First-principles data

Within r²SCAN+SOC, CsLiZnF₆ (space group P312) is found to have a unit cell volume of 147.7 Å³ and a number of formula units Z of 1.